Calculated properties

At the hybrid DFT (HSE06) level, LiGaMo2O8 (No. 2) shows a calculated band-gap energy of 5.03 eV.
At the DFT (r2SCAN) level, ScCo2Zn10 (No. 63) shows a Sc 3d projected DOS at the Fermi level (states/eV per Sc atom) of 1.24, a Co 3d projected DOS at the Fermi level (states/eV per Co atom) of 1.30 and a Zn 3d projected DOS at the Fermi level (states/eV per Zn atom) of 0.012.
At the DFT (r2SCAN) level, Zr2MnOs3 (No. 166) shows an EFG tensor eigenvalue Vzz for Zr of 0.46 ×10²¹ V/m², a zirconium electric field gradient (EFG) asymmetry parameter of 0.00, a magnitude of e²qQ/h at the Zr site of 1.95 MHz, a highest pure quadrupole resonance frequency of zirconium of 0.586 MHz, an EFG tensor eigenvalue Vzz for Mn of -4.74 ×10²¹ V/m² and a manganese electric field gradient (EFG) asymmetry parameter of 0.00.
At the r2SCAN+rVV10 level, LaSO (No. 64) shows a median photon energy hν for optical transitions of 7.266 eV.
At the r2SCAN with spin–orbit coupling level, YbZn2Sb2 (P-3m1) (remark: The undoped crystal's own electrons and holes change the coefficient by 10 μV/K or more up to 10²¹ per cm³ at 300 K, up to 10²¹ at 600 K and up to 10²¹ at 900 K, and the second set's often at heavier doping and lower temperature too. Those values, of which some even have their sign reversed, hang on the overlap, and on giving electrons and holes the same relaxation time. r2SCAN can close a real gap) shows an undoped a-axis Seebeck coefficient at 300 K of -49 uV/K, an undoped a-axis Seebeck coefficient at 600 K of -65 uV/K, an undoped a-axis Seebeck coefficient at 900 K of -73 uV/K, an intrinsic c-axis thermopower at 300 K of -26 uV/K, an intrinsic c-axis thermopower at 600 K of -46 uV/K and an intrinsic c-axis thermopower at 900 K of -47 uV/K.
According to DFT (r2SCAN), TiNbNi2 (No. 164) has a mass per unit volume of 7.86 g/cm³, a ΔE vs. competing phases of 39 meV atom⁻¹, a crystal binding energy relative to isolated atoms of 5.40 eV atom⁻¹ and a DOS at EF of 0.89 per eV per atom.
According to r2SCAN+rVV10, CrW2Se2S4 (No. 160) has a phonon band center of 253 cm-1, a Debye temperature ΘD based on the mean phonon frequency ⟨ω⟩ of 486 K, a widest gap in the phonon density of states of 80 cm-1, a zero-point energy of 47.1 meV atom⁻¹ and a heat capacity per unit mass at constant volume and 298 K of 0.276 J/g·K.
According to RS-DDH+SOC, Sn3SeS5 (P3m1) (+1.5% biaxial strain in the (0001) plane, other dimensions held) has a calculated direct band gap of 1.922 eV.